Calculated properties

Task: estimate the PET-OMAD-S (machine-learned potential) result for In3AlN2P2 in Amm2.
Answer: volume of the unit cell (16 atoms) 297.5 Å³

Task: estimate the r2SCAN+D3(BJ) result for CaRhAsF in P4/nmm.
Answer: volume of the unit cell (8 atoms) 130.0 Å³ and volume per atom 16.25 Å³

Task: estimate the r2SCAN+U result for FeMoO3 in P-31c.
Answer: volume of the unit cell 221.2 Å³, number of atoms in the cell 20 and volume per atom 11.06 Å³

Q: What does DFT-PBEsol give for Zr3S2 in Fmmm?
A: The volume of the unit cell is 372.9 Å³ and the number of formula units Z is 4.

Task: estimate the PBEsol+D3(BJ) result for BaGa2H2 in P-3m1.
Answer: volume of the unit cell (5 atoms) 79.44 Å³ and volume per atom 15.89 Å³

Task: estimate the HSE06+D3 result for bismuth oxysulfide in I4/mmm.
Answer: volume of the unit cell (Z = 2) 167.8 Å³

Q: What does DFT (r2SCAN) give for GaB4As4Sb in I-4?
A: The volume of the unit cell (Z = 2) is 322.7 Å³.

Task: estimate the MACE-MPA-0 (machine-learned potential) result for gadolinium oxyselenide in P-3m1.
Answer: volume of the unit cell 91.09 Å³, number of atoms in the cell 5 and volume per atom 18.22 Å³

Task: estimate the DFT (r2SCAN) result for Sm2MnCrO6 in P21/c.
Answer: volume of the unit cell (Z = 2) 229.0 Å³

Task: estimate the DFT (r2SCAN) result for GdSH in P-6m2.
Answer: volume of the unit cell 47.04 Å³ and number of formula units Z 1

Task: estimate the DFT-PBEsol result for Sn4CdHgSe2Te4 in C2.
Answer: volume of the unit cell 673.7 Å³ and number of atoms in the cell 24

Q: What does PET-OMat-S (machine-learned potential) give for CoNi2Pt2 in C2?
A: The volume of the unit cell is 128.9 Å³, the number of atoms in the cell is 10 and the volume per atom is 12.89 Å³.

Q: What does DFT-PBEsol give for yttrium pyrogermanate in C2/m?
A: The volume of the unit cell (22 atoms) is 308.1 Å³ and the volume per atom is 14.01 Å³.

Task: estimate the PET-OMat-S (machine-learned potential) result for TaSiC2 in R3m.
Answer: volume of the unit cell (hexagonal axes, Z = 3) 148.9 Å³

Q: What does DFT (r2SCAN) give for BeAl7Ta16O48 in Amm2?
A: The volume of the unit cell (Z = 2) is 1538 Å³ and the volume per atom is 10.68 Å³.

Q: What does PBE+U give for Pb3Fe2Ge4O14 in P321?
A: The volume of the unit cell (23 atoms) is 319.9 Å³.

Q: What does PET-OMat-S (machine-learned potential) give for Ta4V2Ge5 in Ibam?
A: The volume of the unit cell (Z = 4) is 691.4 Å³.

Task: estimate the rev-vdW-DF2 result for TaRh2Al in P4/mmm.
Answer: volume of the unit cell 57.95 Å³, number of atoms in the cell 4 and volume per atom 14.49 Å³

Q: What does DFT (r2SCAN) give for InAlAs2 in Pmc21?
A: The volume of the unit cell (8 atoms) is 203.8 Å³.

Task: estimate the hybrid DFT (HSE06) result for Ge2O3 in R-3c.
Answer: volume of the unit cell (hexagonal axes) 517.8 Å³ and number of atoms in the cell 30

Task: estimate the DFT-PBE result for MgGe2TeO6 in Fm-3m.
Answer: volume of the unit cell 485.7 Å³ and number of formula units Z 4

Task: estimate the DFT (r2SCAN) result for KCdScTe3 in Cmmm.
Answer: volume of the unit cell 819.4 Å³ and number of formula units Z 4

Q: What does PET-OMat-S (machine-learned potential) give for In2NiAu3Sn3 in P3m1?
A: The volume of the unit cell is 211.3 Å³ and the number of atoms in the cell is 9.

Task: estimate the HISS+SOC result for InTa3B8 in P6/mmm.
Answer: volume of the unit cell (12 atoms) 124.8 Å³

Q: What does DFT-PBEsol give for Ga5AlN3As3 in Cm?
A: The volume of the unit cell is 388.8 Å³ and the number of formula units Z is 2.

Q: What does N12 give for Sc2AgCu in Cmcm?
A: The volume of the unit cell is 292.4 Å³, the number of atoms in the cell is 16 and the volume per atom is 18.27 Å³.

Q: What does DFT-PBEsol give for HfZrN2 in R3m?
A: The volume of the unit cell (hexagonal axes) is 175.9 Å³ and the number of formula units Z is 3.

Task: estimate the PBE+D3(BJ) result for Mg2CdSn5O8 in Pm.
Answer: volume of the unit cell (Z = 1) 273.5 Å³ and volume per atom 17.10 Å³

Task: estimate the DFT (r2SCAN) result for Ca4SnP in P4/mmm.
Answer: volume of the unit cell (Z = 1) 185.2 Å³

Q: What does DFT (r2SCAN) give for TiCrFeAl in F-43m?
A: The volume of the unit cell is 212.5 Å³ and the number of formula units Z is 4.

Q: What does DFT (r2SCAN) give for BiAl(BO3)2 in C2?
A: The volume of the unit cell is 269.2 Å³ and the number of formula units Z is 2.

Q: What does rev-vdW-DF2 give for SrMgZnGa2 in I-4m2?
A: The volume of the unit cell (10 atoms) is 219.9 Å³.